YGdI<sub>6</sub> in C2, monoclinic; r2SCAN+rVV10; m<sub>h</sub>* (8° from c*): 0.60 m_e; hole effective mass at 8 degrees from the crystallographic a direction: 1.9 m_e; m<sub>h</sub>* (∥ b): 4.1 m_e
Fr2Rb3F6 in C2/m; r2SCAN meta-GGA; N(E<sub>F</sub>) with SOC: 0.73 per eV per atom
Cu<sub>6</sub>TiSc<sub>5</sub> in Immm, orthorhombic, neutral scandium vacancy defect (Vac<sub>Sc</sub>), site 4j at 0.5 0 0.16, Sc-rich; r2SCAN meta-GGA; unrelaxed formation energy E<sub>f</sub>: 2.55 eV; change in total magnetization: 0.0 μB
Ni<sub>3</sub>LiGe in Cmcm, orthorhombic; r2SCAN meta-GGA; calculated band gap: 0.0 eV
BiLa<sub>3</sub>Se<sub>2</sub> in P-3m1, trigonal; r2SCAN+rVV10 (remark: metallic, and in good metals electrons carry most of the heat); κ<sub>e</sub> at 300 K (Wiedemann–Franz, r2SCAN): 16 W/m-K; ratio of bulk modulus to shear modulus: 1.91; longitudinal wave velocity: 4.01 km s⁻¹; S-wave velocity V<sub>S</sub>: 2.23 km s⁻¹; Debye-averaged speed of sound: 2.48 km s⁻¹; Debye temperature θ<sub>D</sub>: 236 K; minimum lattice thermal conductivity: 0.48 W/m-K
AgSb<sub>2</sub>Te<sub>4</sub> in R-3m, rhombohedral; r2SCAN+D4; exfoliation energy: 18.5 meV/Å²
F-43m ScPdSb(100) on P4/nmm PbBrF(001); r2SCAN+rVV10; work of separation W<sub>sep</sub>: 0.459 J m-2; minimum atom–atom distance between film and substrate: 2.72 Å; potential step due to the interface dipole: -0.0923 eV
Mg2CdZnTe4 in P-4m2; LDA+U; conduction-band effective mass: 0.12 m_e
Al3PAs2 in I-4m2, +1.6% biaxial strain in the (110) plane; PET-OMat-S+D3(BJ) (machine-learned potential) (remark: without LO-TO splitting); maximum zone-center phonon frequency (no LO-TO splitting): 429 cm-1
AlPdTe<sub>2</sub> in P-3m1, trigonal; r2SCAN+rVV10; exfoliation energy: 15.8 meV/Å²
MoCa<sub>3</sub>O<sub>6</sub> in C2/m, monoclinic, holes; r2SCAN + spin-orbit coupling (remark: The holes are so heavy that they may hop rather than move in bands, which the calculation assumes); S at carrier concentration 1e+18 cm⁻³ and T = 600 K: 865 μV/K; S at carrier concentration 1e+19 cm⁻³ and T = 600 K: 667 μV/K; S at carrier concentration 1e+20 cm⁻³ and T = 600 K: 469 μV/K; S at carrier concentration 1e+21 cm⁻³ and T = 600 K: 270 μV/K
copper metasilicate in Pmma, orthorhombic, double counting: following, bands: pbesol, kelvin: 600; PBEsol+DMFT at 600 K; magnetic-ion character at the poorer band edge in DMFT, set to 0 if gapless or if a wide band determines the gap: 43 %
PtBa<sub>2</sub>O<sub>4</sub> in I4<sub>1</sub>/acd, tetragonal; r2SCAN shifted to the HSE06 gap; calculated excess of the optical onset over the energy gap: 1.02 eV; direct absorption edge (α = 10 μm⁻¹): 2.20 eV; direct absorption coefficient at 589 nm: 0.58 per μm; theoretical maximum power conversion efficiency of a 0.5 μm thick solar cell from direct absorption: 11.2 %
LuAsO4 in I41/amd; HSE06 hybrid DFT; ε<sub>inf</sub>: 3.24; frequency of the lowest Γ-point optical mode: 104 cm-1; ω<sub>max</sub>(Γ) with LO–TO splitting: 959 cm-1
MgScB in P-3m1, trigonal; r2SCAN meta-GGA; worst-axis ρ<sub>0λ</sub>: 24.5 ×10⁻¹⁶ Ω m²
Ba4P2O in I4mm; r2SCAN+rVV10; ⟨V<sub>Bader</sub>⟩(Ba): 28.4 Å3; ⟨V<sub>Bader</sub>⟩(P): 45.1 Å3; ⟨V<sub>Bader</sub>⟩(O): 15.3 Å3
CaRh2Si2 in I4/mmm; r2SCAN meta-GGA; volume per atom: 17 Å³ per atom
AlGa<sub>2</sub>Zn<sub>9</sub> in P4/mmm, tetragonal, neutral gallium vacancy defect (Vac<sub>Ga</sub>), Ga-rich; r2SCAN meta-GGA (remark: ends as Zn on Ga's site beside a vacancy of Zn); unrelaxed formation energy E<sub>f</sub>: 0.59 eV
Cd2Sn2SbP3 in C2, Sn vacancy, in the growth that favours it most; r2SCAN+rVV10 with HSE06 band edges; formation energy at the VBM for charge state +2: 1.64 eV; formation energy at the VBM for charge state +1: 1.79 eV; formation energy at the VBM for charge state 0: 1.17 eV; formation energy at the VBM for charge state -1: 2.45 eV; formation energy at the VBM for charge state -2: 3.42 eV
CdMgSe<sub>2</sub> in R3m, rhombohedral; r2SCAN+rVV10 shifted to the HSE06 gap; static index of refraction (electronic only): 2.27; ε<sub>inf</sub>: 5.16; 589 nm refractive index: 2.44; long-wavelength Δn: 0.000; birefringence at a wavelength of 589 nm: 0.029; direct absorption edge (α = 1 μm⁻¹): 2.35 eV
In<sub>2</sub>AuSr<sub>2</sub> in C2/m, monoclinic; r2SCAN meta-GGA; Sr 4d partial density of states at the Fermi level per eV per Sr atom: 0.51; Au 5d partial density of states at the Fermi level per eV per Au atom: 0.079; In 5s partial density of states at the Fermi level per eV per In atom: 0.033; In 5p partial density of states at the Fermi level per eV per In atom: 0.82
In<sub>3</sub>Cu<sub>2</sub>Sr in P6/mmm, hexagonal; r2SCAN meta-GGA; strontium electric field gradient (V<sub>zz</sub>): 2.87 ×10²¹ V/m²; (V<sub>xx</sub> − V<sub>yy</sub>)/V<sub>zz</sub> at the Sr site: 0.00; modulus of the strontium nuclear quadrupole coupling e²Qq/h: 21.2 MHz; highest pure quadrupole resonance frequency of strontium: 3.53 MHz; copper electric field gradient (V<sub>zz</sub>): -0.51 ×10²¹ V/m²; (V<sub>xx</sub> − V<sub>yy</sub>)/V<sub>zz</sub> at the Cu site: 0.00
InZr<sub>2</sub>Hf in P4/mmm, tetragonal; r2SCAN meta-GGA; volume per atom: 22 Å³ per atom
Sc6PtAs2 in P-62m; r2SCAN meta-GGA; total m<sub>s</sub> (with SOC): 4.61 μB per formula unit
Bi<sub>3</sub>Ag<sub>25</sub>O<sub>18</sub> in P-3, trigonal; r2SCAN meta-GGA; effective mass of electrons in the (001) plane: 0.62 m_e; electron effective mass along c: 0.76 m_e
La2HfN2S2 in I4/mmm; r2SCAN shifted to the HSE06 gap; static index of refraction (electronic only): 2.73; ε<sub>inf</sub>: 7.43; 589 nm refractive index: 2.94; long-wavelength Δn: 0.015; birefringence at a wavelength of 589 nm: 0.064; direct absorption edge (α = 1 μm⁻¹): 1.87 eV
Ir3Si4 in Pnma, Ir and Si on each other's sites, charge: 0; r2SCAN meta-GGA; defect formation energy E<sub>form</sub> of a closely spaced antisite pair: 1.58 eV
Tl3In3Se2S4 in C2/m; r2SCAN meta-GGA; formation energy: -0.7 eV atom⁻¹
Pd<sub>3</sub>NiZrHf<sub>2</sub>As<sub>4</sub> in Pm, monoclinic; r2SCAN meta-GGA; Hf 5d partial density of states at the Fermi level per eV per Hf atom: 0.17; Zr 4d partial density of states at the Fermi level per eV per Zr atom: 0.24; Ni 3d partial density of states at the Fermi level per eV per Ni atom: 0.16; Pd 4d partial density of states at the Fermi level per eV per Pd atom: 0.059; As 4s partial density of states at the Fermi level per eV per As atom: 0.004; As 4p partial density of states at the Fermi level per eV per As atom: 0.059
Al<sub>3</sub>Ba<sub>3</sub>As<sub>5</sub> in R-3c, rhombohedral; r2SCAN+rVV10; K<sub>0</sub>: 40 GPa
Cr<sub>11</sub>NiS<sub>16</sub> in P-1, triclinic; r2SCAN meta-GGA; magnetic moment: 0.8 μB per atom
InPd<sub>2</sub>Sr<sub>5</sub> (101) surface in I4/mcm, tetragonal, Sr termination above Pd; r2SCAN meta-GGA; E<sub>vac</sub> − E<sub>F</sub>: 2.5 eV